K2U2PuTe6 [C2/m] by r2SCAN+rVV10 => states at Fermi level with spin-orbit coupling 0.40 per eV per atom